Formula & Space group & Theory & Remark & B/G ratio & P-wave velocity V$_P$ [km/s] & Transverse acoustic velocity [km/s] & Debye-averaged speed of sound [km/s] & Debye temperature [K] & Minimum lattice thermal conductivity [W/mK] \\
\hline
tetragonal Ru$_5$VZr$_4$ & P4/mmm & r2SCAN meta-GGA & metallic, and in good metals electrons carry most of the heat & 2.31 & 5.83 & 3.05 & 3.41 & 399 & 1.0 \\
trigonal TiTeSe & P3m1 & r²SCAN+rVV10 & metallic, and in good metals electrons carry most of the heat & 1.51 & 3.29 & 1.95 & 2.16 & 221 & 0.47 \\
tetragonal Fe$_2$LaB$_2$ & I4/mmm & r2SCAN meta-GGA & metallic, and in good metals electrons carry most of the heat & 1.98 & 5.74 & 3.15 & 3.51 & 437 & 1.2 \\
tetragonal Au$_3$Cu$_2$ & I4/mmm & r2SCAN meta-GGA & metallic, and in good metals electrons carry most of the heat & 5.79 & 3.48 & 1.31 & 1.48 & 178 & 0.55 \\